Calculated properties

Q: What does G₀W₀@r2SCAN give for Au2In3Sn (space group P-4m2) (start: r²SCAN)?
A: The excited-electron lifetime at 2 eV from one-shot GW is 13.8 fs, the single-shot GW inelastic MFP of excited electrons at 2 eV is 12.1 nm, the G0W0 hole lifetime at 2 eV is 10.4 fs, the hole λ_inel (2 eV, G₀W₀) is 9.5 nm and the single-shot GW inelastic MFP of excited electrons at 5 eV is 3.3 nm.